Computed values

ferric arsenate in P6₄22, hexagonal | r2SCAN+U | distance to the next valence band of its spin 0.00 eV
TiHfLa₃LiO₉ in P3c1, trigonal | HSE06 | calculated least direct gap 5.11 eV | calculated band gap with spin-orbit coupling 5.07 eV
Co₈Y₃La in R3m, rhombohedral | r2SCAN | electrons per atom (filled shells, Co 3d) 7.8 | band centre from the Fermi level (filled shells, Co 3d) -2.17 eV
CdCa₂Br₆ in C2/m, monoclinic | r2SCAN+rVV10 | hole mass (at 6° from [10−1]) 0.71 m_e | hole mass (at 24° from the normal to the ab plane) 3.8 m_e | hole mass (along b) 5.2 m_e
Co₄Fe₃Mn in Im-3m, cubic | r2SCAN | highest NQR line (Co) 3.09 MHz
NpO₃F₂ in C2/m, monoclinic | r2SCAN+rVV10 | distance to the next valence band 0.00 eV
Fe₂Ra₃O₆ in I4/mmm, tetragonal | r2SCAN+U | mean Bader charge (Ra) 1.58 e | mean Bader charge (Fe) 1.74 e | mean Bader charge (O) -1.37 e
NiGe₃S₂Te₂ in R-3m, rhombohedral, with the lattice vectors of SnGe₃S₂Te₂ | PBEsol+DMFT | largest lasting moment of a d shell in the paramagnet 0.741 μB | largest instantaneous moment of a d shell 1.043 μB | mass enhancement of the quasiparticles 1.865
CaMgTi2O6 in P42/nmc | r2SCAN | magnetic moment 0.00 μB/atom
CoSi(001) on Si(001) | HSE06 (remark: an idealized interface; the same calculation in r2SCAN failed its lab check) | electron barrier 0.70 eV | hole barrier 0.45 eV
C₄H₂₀B₄Cl₂N₂O₆ in P-1, triclinic, 3 GPa | r2SCAN+D3(BJ) | calculated smallest direct gap 4.263 eV
V₂ScN₃ in Immm, orthorhombic | PET-MAD-S 1.6 (machine-learned potential) | formation energy -1.50 eV/atom
C14H15NO5 in P1 | r2SCAN+rVV10 | electrons per atom (filled shells, N 2p) 3.5 | band centre from the valence band top (filled shells, N 2p) -7.61 eV
C5H3NO3S in Pna21 | r2SCAN+rVV10 | electron effective mass 9.60 m_e
monolayer phosphorene on Cr(110) | r2SCAN+rVV10 with HSE06 band edges (remark: the sheet didn't stay whole; this method failed a lab check: a barrier's change between two contacts, against spectra) | electron barrier 0.569 eV | hole barrier 0.948 eV
IrBaTeO₆ in P312, trigonal | r2SCAN | energy above hull 25 meV/atom | cohesive energy 4.75 eV/atom | density 6.57 g/cm³ | formation energy with spin-orbit coupling -1.595 eV/atom
Ti₄CO in P2/m, monoclinic | MACE-MPA-0 (machine-learned potential) | lowest optical phonon at the zone centre (negative if imaginary) 167.2 cm⁻¹
CuIr₂Ba(10-11) slab in R3m, rhombohedral, outermost layer Cu, subsurface Ba | r2SCAN | work function 3.13 eV
AuAg₂MgY₄ in R-3m, rhombohedral | r2SCAN | resistivity times mean free path along worst axis 18.8 ×10⁻¹⁶ Ω m²
rhodium phosphate in Imma, orthorhombic | r2SCAN | Fröhlich coupling α of the holes 1.68 | binding of the holes' large polaron 151.1 meV | mean energy of the longitudinal polar phonons 88 meV
Al₂CdZn₂ in I4/mmm, tetragonal | PET-MAD-S 1.6 (machine-learned potential) | bulk modulus 69 GPa
ScOBr in Pmmn | rVV10 | bulk modulus 40 GPa
C₁₈H₃₆F₆N₄NiO₆S₄ in P-1, triclinic | HSE06 | calculated least direct gap 4.03 eV | calculated band gap with spin-orbit coupling 4.02 eV
AlRh₂Sc in Fm-3m, cubic | r2SCAN | resistivity at 300 K 7.4 μΩ cm